At the r2SCAN meta-GGA level, Sc4MgIr3 [R-3m] shows a computed band-gap energy (incl. SOC) of 0.00 eV.